{"compound": "HfTiSi2", "space_group": "P21/m", "method": "DFT (PBE)", "lattice constant a [Å]": 5.149, "lattice constant b [Å]": 3.720, "lattice constant c [Å]": 6.758, "density [g/cm³]": 7.250, "mean distance to the nearest neighbour [Å]": 2.541, "β of the conventional cell [°]": 90.96}
{"compound": "rocksalt BaS", "space_group": "No. 225", "system": "+0.75% biaxial strain in the (111) plane", "experiment": "unstrained BaS (cubic, Fm-3m): density 4.3 g/cm³ (293 K); unstrained BaS (rocksalt, Fm-3m): a = 6.37 Å (298 K)", "method": "DFT (PBEsol)", "lattice constant a [Å]": 6.358, "density [g/cm³]": 4.379, "mean distance to the nearest neighbour [Å]": 3.179, "shortest distance from Ba to its first shell of neighbours [Å]": 3.179, "longest distance from Ba to its first shell of neighbours [Å]": 3.179, "strain normal to the (111) plane [%]": -0.724}